Simulation summary

When monoclinic iron(II) dihydrogen pyrophosphate (FeH$_2$P$_2$O$_7$) (C2/c, #15) is calculated with r²SCAN+U, the magnetic moment is 0.00 μB per atom.